Calculated properties

Within r²SCAN, AlAg6Sb (P4/mmm) is found to have a real dielectric function ε_1(633 nm) of -13 and an imaginary dielectric function ε_2(633 nm) of 12. CuSnTeO6 (C2/c) was studied in r²SCAN, where its ratio of bulk modulus to shear modulus equals 2.08, its longitudinal elastic wave velocity (v_l) equals 4.98 km s⁻¹, its shear sound velocity equals 2.69 km s⁻¹, its mean sound speed equals 3.01 km s⁻¹, its Debye temperature equals 393 K and its minimum phonon thermal conductivity equals 1.1 W/mK.